DFT results

[DFT (r2SCAN)] Li₆Hf₂ZrN₆ [P-31m]: volume of the unit cell = 149.4 Å³, number of atoms in the cell = 15, volume per atom = 9.960 Å³
[DFT (PBEsol)] Mn₂BiAs [P-6m2]: volume of the unit cell (4 atoms) = 72.56 Å³
[r2SCAN+D3(BJ)-ATM] Ag₃ScCl₆ [R-3]: volume of the unit cell (hexagonal axes) = 697.4 Å³, number of atoms in the cell = 30
[PET-OMat-S+D3(BJ) (machine-learned potential)] hafnium oxide [P4₂/nmc]: volume of the unit cell (6 atoms) = 66.16 Å³
[r2SCAN+D4] Y₃SbSe₆ [P2₁/m]: volume of the unit cell = 583.6 Å³, number of atoms in the cell = 20
[MACE-MPA-0 (machine-learned potential)] Ti2TaAl5 [Pmmm]: volume of the unit cell (8 atoms) = 128.2 Å³, volume per atom = 16.02 Å³
[DFT (PBE)] TiSiCO₆ [P2]: volume of the unit cell = 122.4 Å³, number of atoms in the cell = 9
[DFT (r2SCAN)] HgZnSn₂Sb₄ [Ama2]: volume of the unit cell = 1068 Å³, number of formula units Z = 4